Calculated properties

CuAgB2Se4 (P2221), temperature: 900, bands: hse06, carriers: electrons, doping: 19; AMSET without the carriers' screening of phonons (r2SCAN's bands fitted to HSE06's, with spin-orbit coupling); mobility of electrons at 900 K by AMSET: 42 cm²/(V s); mobility of electrons at 900 K by AMSET along the second-best axis: 46 cm²/(V s); share of polar phonons in the pure crystal's scattering of electrons at 900 K: 93 %; rate at which polar phonons scatter electrons in the pure crystal at 900 K: 78.8 per ps; mobility with 10¹⁹ electrons per cm³ at 900 K by AMSET: 34 cm²/(V s); conductivity with 10¹⁹ electrons per cm³ at 900 K by AMSET: 55 S/cm